Formula; Symmetry; Functional; Cell volume [Å³]; Number of atoms in the cell; Volume per atom [Å³]
orthorhombic Au₅Zn₂In; Cmmm; r2SCAN; 550.7; 32; 17.21